CaPdPt$_{2}$O$_{6}$ (space group Cmmm) by HSE → calculated band-gap energy 1.85 eV
GaAlNP (space group R3m), (0001) biaxial strain, ε = +1% by BLYP+D3(BJ) → V/N 16.1 A^3/atom